We ran r²SCANh on GdH2NO5 in P21 and found that its Gd spin magnetic moment m_s is 6.91 μ_B.